Computed values

tetragonal Pd2PtCu5 in I4/mmm, #139 / DFT (r2SCAN) / elastic constant (C11): 237 GPa / elastic constant (C12): 135 GPa / elastic constant (C13): 171 GPa / elastic constant (C33): 201 GPa / elastic constant (C44): 98.9 GPa / elastic constant (C66): 65.4 GPa
triclinic C8H10Cl2O2Ru in P-1, #2 / r²SCAN+rVV10 / elastic constant (C24): -0.6 GPa / elastic constant (C25): -0.6 GPa / elastic constant (C26): 2.3 GPa / elastic constant (C34): -2.8 GPa / elastic constant (C35): -1.3 GPa / elastic constant (C36): 1.9 GPa
Ba2Hg3Pd7O14 in C2/m / DFT (r2SCAN) / elastic constant (C44): 38.6 GPa / elastic constant (C55): 47.2 GPa / elastic constant (C66): 22.3 GPa / elastic constant (C15): -2.3 GPa / elastic constant (C25): 5.5 GPa / elastic constant (C35): -3.2 GPa
triclinic Ag2Se2O7 in P-1, #2 / DFT (r2SCAN) / elastic constant (C24): -1.5 GPa / elastic constant (C25): -1.8 GPa / elastic constant (C26): -7.3 GPa / elastic constant (C34): 11.5 GPa / elastic constant (C35): -4.1 GPa / elastic constant (C36): -1.3 GPa
orthorhombic PbLa3VO8 in Cmcm, #63 / DFT (r2SCAN) / elastic constant (C44): 15.8 GPa / elastic constant (C55): 45.9 GPa / elastic constant (C66): 33.6 GPa
Ti3MoPt in Cmcm / DFT (r2SCAN) / elastic constant (C11): 285 GPa / elastic constant (C12): 117 GPa / elastic constant (C13): 150 GPa / elastic constant (C22): 292 GPa / elastic constant (C23): 112 GPa / elastic constant (C33): 288 GPa
triclinic CuPtF6 in P-1, #2 / DFT (r2SCAN) / elastic constant (C11): 57.4 GPa / elastic constant (C12): 26.3 GPa / elastic constant (C13): 40.8 GPa / elastic constant (C22): 59.7 GPa / elastic constant (C23): 42.2 GPa / elastic constant (C33): 98.0 GPa
tetragonal SrRu2Al2B in P4/mmm, #123 / DFT (r2SCAN) / elastic constant (C11): 316 GPa / elastic constant (C12): 78.7 GPa / elastic constant (C13): 38.2 GPa / elastic constant (C33): 158 GPa / elastic constant (C44): 66.0 GPa / elastic constant (C66): 96.9 GPa
TaV3Mo8 in Cmmm / DFT (r2SCAN) / elastic constant (C11): 357 GPa / elastic constant (C12): 163 GPa / elastic constant (C13): 215 GPa / elastic constant (C22): 434 GPa / elastic constant (C23): 156 GPa / elastic constant (C33): 380 GPa
GaF3 in R-3c / DFT (r2SCAN) / elastic constant (C11): 94.1 GPa / elastic constant (C12): -20.4 GPa / elastic constant (C13): 39.0 GPa / elastic constant (C33): 148 GPa / elastic constant (C44): 74.0 GPa / elastic constant (C14): -31.7 GPa
V2O5 in C2/m / r²SCAN+rVV10 / elastic constant (C46): -0.4 GPa
monoclinic Zr2Ti3Nb2 in C2/m, #12 / DFT (r2SCAN) / elastic constant (C11): 131 GPa / elastic constant (C12): 95.7 GPa / elastic constant (C13): 98.4 GPa / elastic constant (C22): 135 GPa / elastic constant (C23): 87.5 GPa / elastic constant (C33): 136 GPa
monoclinic BaAu2As2 in P2_1/m, #11 / DFT (r2SCAN) / elastic constant (C46): 1.0 GPa
rhombohedral NiSnF6 in R-3, #148 / r²SCAN+U / elastic constant (C11): 60.6 GPa / elastic constant (C12): -9.0 GPa / elastic constant (C13): 28.8 GPa / elastic constant (C33): 94.8 GPa / elastic constant (C44): 50.3 GPa / elastic constant (C14): -22.5 GPa
triclinic NiTa2F12 in P-1, #2 / r²SCAN+U+rVV10 / elastic constant (C24): 1.2 GPa / elastic constant (C25): -0.8 GPa / elastic constant (C26): 0.7 GPa / elastic constant (C34): -1.5 GPa / elastic constant (C35): -3.6 GPa / elastic constant (C36): 1.4 GPa
monoclinic Ba2Ti6O11N2 in Cm, #8 / DFT (r2SCAN) / elastic constant (C11): 182 GPa / elastic constant (C12): 111 GPa / elastic constant (C13): 83.7 GPa / elastic constant (C22): 311 GPa / elastic constant (C23): 92.7 GPa / elastic constant (C33): 278 GPa